Calculated properties

## BaSr₂MgAg₂ (space group #107)
PET-MAD-S 1.6 (machine-learned potential) results
unit-cell volume (Z = 4): 795.5 Å³